DFT (r2SCAN) gives Ce5NdN6 (C2/m) a Ce 5d electron count per atom (filled states) of 1.6, a barycentre of the filled part of the Ce 5d band referenced to the Fermi energy of -2.80 eV, a Ce 4f electron count per atom (filled states) of 1.0, a barycentre of the filled part of the Ce 4f band referenced to the Fermi energy of -0.98 eV, a Nd 5d electron count per atom (filled states) of 1.6 and a barycentre of the filled part of the Nd 5d band referenced to the Fermi energy of -2.54 eV.
r²SCAN+U predicts that Fe2TiO5 (Cmcm) (remark: without scattering by spins) has a κ_L along a at 300 K (BTE, r2SCAN+U) of 9.00 W/mK, a r2SCAN+U phonon thermal conductivity in the b direction at 300 K from the Boltzmann transport equation of 8.12 W/mK and a r2SCAN+U BTE mean phonon thermal conductivity at 300 K neglecting phonon-isotope scattering of 9.45 W/mK.
DFT (r2SCAN) gives Au2ZnSiS4 (I-4) a ΔE_f of -0.44 eV atom⁻¹.
DFT (r2SCAN) gives Ti2Rh5As (Pbam) a mean atoms-in-molecules (AIM) basin volume for Ti of 8.9 Å³, a mean atoms-in-molecules (AIM) basin volume for Rh of 16.0 Å³ and a mean atoms-in-molecules (AIM) basin volume for As of 14.2 Å³.
DFT (r2SCAN) gives Cu4MnSe4 (R-3m) a bulk modulus B of 31 GPa.
r²SCAN+rVV10 predicts that SrLa4Sb5 (Immm) has a perceptual lightness L* of 61, a CIELAB a* (+ red, − green) of 4, a CIE 1976 b* coordinate of -6 and a C* of 7.
DFT (r2SCAN) gives the SrCo2Sn8 (010) surface (Cccm) (terminated by half a plane of Sn over 2 Sn and Sn) an average surface energy of 0.59 J m-2 and a mean direction-averaged surface stress (tensile positive) of 0.8 N/m.
DFT (r2SCAN) gives La3Al2RhO9 (P-3m1) a V/N of 11.3 Å³/atom.
DFT (LDA) predicts that AlP3 (R-3m) has a calculated VBM–CBM gap of 0.00 eV.
DFT (r2SCAN) gives SrRh2Al5 (Immm) an EFG V_zz (Sr) of 6.82 ×10²¹ V/m², a quadrupole asymmetry parameter for strontium of 0.15, an absolute value of the nuclear quadrupole coupling constant of strontium of 50.3 MHz, a highest pure quadrupole resonance frequency of strontium of 8.36 MHz, an EFG V_zz (Rh) of 1.20 ×10²¹ V/m² and a quadrupole asymmetry parameter for rhodium of 0.76.
DFT (r2SCAN) gives AgInF5 (Immm) a mean atoms-in-molecules (AIM) basin volume for Ag of 16.5 Å³, a mean atoms-in-molecules (AIM) basin volume for In of 10.9 Å³ and a mean atoms-in-molecules (AIM) basin volume for F of 16.3 Å³.
BEEF-vdW gives CsSrH2F (P4/mmm) (under 1.5 GPa) a lowest zone-centre optic mode frequency (negative when imaginary) of 65.34 1/cm.
hybrid DFT (HSE06) predicts that Na2Pb2OsO6 (C2/m) has a calculated energy gap for one spin direction of 1.57 eV.
DFT (r2SCAN) predicts that CuAlGeS4 (I-4) (absolute temperature 600 K) has a κ_lat (a axis) of 3.8 W/mK, a κ_L along b of 3.8 W/mK and a κ_L,c of 5.0 W/mK.
HSE06+D3 predicts that Ti2PdS6 (P-1) has a calculated E_g^dir of 1.303 eV.
DFT (r2SCAN) predicts that Zr2B2C (R-3m) has a calculated density of 6.28 g cm⁻³, a ΔE vs. competing phases of 35 meV atom⁻¹, a cohesive energy (E_coh) of 7.28 eV atom⁻¹ and a N(E_F) of 0.09 per eV per atom.